Computed values

Task: estimate the PET-OMat-S (machine-learned potential) result for InAgNa<sub>2</sub>Se<sub>2</sub> (#187) (using the Na<sub>2</sub>AgAuSe<sub>2</sub> cell parameters).
Answer: softest optical mode frequency at q = 0 (negative if unstable) -105.0 1/cm

Q: What does HSE06 give for Al<sub>2</sub>SbAs (#123) (-1.2% [110] uniaxial strain) (remark: doubtful)?
A: The softest optical mode frequency at q = 0 (negative if unstable) is -111.7 1/cm.

Q: What does MACE-MPA-0 (machine-learned potential) give for AlGa<sub>5</sub>P<sub>4</sub>Sb<sub>2</sub> (#25) (+0.75% (001) biaxial strain)?
A: The softest optical mode frequency at q = 0 (negative if unstable) is 52.87 1/cm.

Q: What does optPBE-vdW give for C3S2 (Cmce) (at 0.5 GPa)?
A: The softest optical mode frequency at q = 0 (negative if unstable) is 26.97 1/cm.

Task: estimate the rVV10 result for SnCl2 (C2/m) (+2.4% biaxial strain in the (100) plane, other dimensions held).
Answer: softest optical mode frequency at q = 0 (negative if unstable) -31.26 1/cm

Q: What does SevenNet-0 (machine-learned potential) give for RuSi2 (I4/mcm)?
A: The softest optical mode frequency at q = 0 (negative if unstable) is -99.67 1/cm.

Q: What does r²SCAN give for RbGdIn2I6 (R3)?
A: The softest optical mode frequency at q = 0 (negative if unstable) is 24.95 1/cm.

Task: estimate the PET-OMAD-S (machine-learned potential) result for GaCuPdBa (#160) (+3% (0001) biaxial strain).
Answer: softest optical mode frequency at q = 0 (negative if unstable) 43.53 1/cm

Task: estimate the AM05 result for Li3AsO4 (I-42m).
Answer: softest optical mode frequency at q = 0 (negative if unstable) 240.7 1/cm

Task: estimate the EAM (force field) result for W<sub>4</sub>TaTi (#65).
Answer: softest optical mode frequency at q = 0 (negative if unstable) 111.2 1/cm

Task: estimate the PBEsol result for MgCN<sub>2</sub> (magnesium cyanamide) (#194).
Answer: softest optical mode frequency at q = 0 (negative if unstable) 31.54 1/cm, average electronic part of the relative permittivity 3.419, zero-frequency electronic refractive index (directional average) 1.849 and extraordinary minus ordinary refractive index 0.554

Task: estimate the PET-OMat-S (machine-learned potential) result for AlCuNi<sub>2</sub> (#139) (-0.5% (001) biaxial strain).
Answer: softest optical mode frequency at q = 0 (negative if unstable) 191.8 1/cm

Task: estimate the SevenNet-l3i5 (machine-learned potential) result for PtZr<sub>6</sub>Sb<sub>2</sub> (#189) (under biaxial strain of +3.6% in the (11-20) plane, other dimensions fixed).
Answer: softest optical mode frequency at q = 0 (negative if unstable) 53.58 1/cm

Q: What does r²SCAN give for PtMnTiHf (#99)?
A: The softest optical mode frequency at q = 0 (negative if unstable) is 114.5 1/cm.

Task: estimate the r²SCAN+D3(BJ) result for ReMoS3Te (P3m1) (at 6 GPa).
Answer: softest optical mode frequency at q = 0 (negative if unstable) 40.09 1/cm

Q: What does HSE06 give for Ti2Co (I4/mmm) (at 2 GPa)?
A: The softest optical mode frequency at q = 0 (negative if unstable) is 233.2 1/cm.